Calculated properties

compound; symmetry; functional; result
orthorhombic Cu2SiSe3; Imm2; PET-OMat-S (machine-learned potential); unit-cell volume (Z = 2) 256.1 Å³
γ''-Ni3Nb; I4/mmm; vdW-DF-cx; "unit-cell volume 95.39 Å³; number of formula units Z 2"